1. Ba3In2MoO9 [P-3m1]: r2SCAN (remark: without LO-TO splitting) highest-frequency Γ mode without LO–TO splitting 789 cm-1
2. Sr2CaPt2 [P4/mbm]: r2SCAN stiffness coefficient c11 79.2 GPa, stiffness coefficient c12 38.2 GPa, stiffness coefficient c13 36.5 GPa, stiffness coefficient c33 75.5 GPa, stiffness coefficient c44 32.4 GPa, stiffness coefficient c66 29.2 GPa
3. P2O3 [P21]: the study of doping limits (r2SCAN+rVV10, against HSE06's band edges) p-type dopability limit above the valence band edge -1.05 eV
4. K2NaRuF6 [P21/c]: r2SCAN E_f -2.65 eV per atom
5. Y5Si3/Si(111) interface, with interfacial Li: r2SCAN areal energy density of the interface 0.16 J m⁻²
6. Na2BaPbCl6 [R3]: r2SCAN+rVV10 ab-plane hole mass 5.3 m0, effective hole mass along the crystallographic c axis 12 m0
7. Cd(CH4N2S)2(SCN)2·2H2O [P-1]: r2SCAN+rVV10 specific heat capacity at constant volume cV (T = 298 K) 0.909 J/g·K
8. L21 Ni2MnSn: r2SCAN modulus of rigidity (G) 46.4 GPa, elastic modulus (E) 126 GPa, Poisson ratio 0.36, mass density 8.86 g/cc, B 153 GPa, universal anisotropy index A^U 5.1
9. Ba6AgGa2 [Immm]: r2SCAN magnetic moment per atom 0.15 μB/atom
10. MgNiSi3 [Cmmm]: r2SCAN volume-specific absorption cross-section σ_abs/V of a small sphere in H₂O (400–700 nm) 13 μm²/μm³, volume-specific absorption cross-section σ_abs/V of a small sphere in H₂O (700–1350 nm) 5.6 μm²/μm³
11. amorphous In62Ge18Sn13Zn7 oxide: r2SCAN+rVV10 (remark: a learned potential made the glass) ρ 6.362 g/cc, elastic modulus (E) 103.735 GPa, average coordination number of the cations 5.362, mean bond length ⟨d⟩ 2.084 Å, formation energy E_f -1.767 eV per atom
12. YScZn2 [P4/mmm]: r2SCAN volume-specific absorption cross-section σ_abs/V of a small sphere in H₂O (400–700 nm) 16 μm²/μm³, volume-specific absorption cross-section σ_abs/V of a small sphere in H₂O (700–1350 nm) 6.4 μm²/μm³
13. CdIn2SeTe3 [P1]: MS0 cell volume per atom 34.7 Å^3/atom
14. SrZnCl4 [I41/a]: GW (G0W0@r2SCAN) calculated energy band gap 7.55 eV
15. MgF2(101) [P42/mnm] on a BaGeO3(001) [P212121] substrate: r2SCAN+rVV10 with HSE06 band edges valence-band edge of MgF2 above that of BaGeO3 -2.15 eV, conduction-band edge of MgF2 above that of BaGeO3 1.98 eV
16. Ba2CaP2 [P21/c]: r2SCAN+rVV10 average second-order on-site IFC of Ba atoms 55 N/m, average second-order on-site IFC of Ca atoms 104 N/m, average second-order on-site IFC of P atoms 77 N/m